{"compound": "K3Na2ZnF9", "space_group": "P-3m1", "method": "r²SCAN", "Na-site V_zz [×10²¹ V/m²]": -0.39, "Na-site field-gradient asymmetry parameter": 0.00, "Na quadrupolar coupling constant C_Q (absolute value) [MHz]": 0.990, "maximum sodium nuclear quadrupole resonance (NQR) frequency [MHz]": 0.495, "Zn-site V_zz [×10²¹ V/m²]": 0.03}
{"compound": "Co4VGe", "space_group": "Pmc2_1", "method": "GGA-PBEsol", "average DOS within approximately ±0.4 eV of the Fermi level [states/eV per atom]": 0.985, "spin polarisation of the electronic states near the Fermi level [%]": -14.85}
{"compound": "Li3Ag", "space_group": "Fm-3m", "method": "r2SCAN+rVV10", "mean atomic volume [Å³ per atom]": 17}
{"compound": "La2GeTiO6", "space_group": "R-3", "method": "MS0", "remark": "doubtful", "hole effective mass m_h* harmonically averaged over directions [m_0]": 0.566}
{"compound": "Tb2GeNbN5", "space_group": "Cmc21", "method": "r²SCAN", "remark": "4f levels left out", "E_hull [meV atom⁻¹]": 0.0, "crystal density [g/cc]": 8.40}
{"compound": "RbZnBe3F9", "space_group": "P-6c2", "system": "at 300 K", "method": "r²SCAN", "phonon frequency below which 90% of the heat is carried for a grain size of 100 nm [cm-1]": 378}
{"compound": "K3Li2PbF9", "space_group": "P-3m1", "method": "HSE", "computed smallest direct gap [eV]": 3.89, "computed E_g^SOC [eV]": 3.92, "computed minimum direct band gap with spin-orbit coupling [eV]": 3.92}
{"compound": "UCoB4", "space_group": "Pbam", "method": "r²SCAN", "boron 2p occupation number per atom": 2.4, "centre of gravity of the occupied B 2p states with respect to the Fermi energy [eV]": -4.73}